Simulation summary

| Crystal | Symmetry | Method | Percentage of n-type resistivity due to acoustic-phonon scattering, rounded to the nearest 5% [%] | Momentum relaxation time τm of electrons [fs] | Mobility of electrons along the most favourable axis, calculated with full matrix elements [cm²/(V s)] | Absolute value of the Seebeck coefficient S at n = 10¹⁸ cm⁻³ (n-type, same model) [μV/K] | DOS effective mass m*d of electrons with HSE06 band energies [m_e] | Electron mobility weighted by the density-of-states effective mass to the power 3/2 [cm²/(V s)] |
|---|---|---|---|---|---|---|---|---|
| CdBeSe2 | Pna2_1 | PBEsol, with HSE06's band energies | 0.00 | 47 | 430 | 260 | 0.19 | 34 |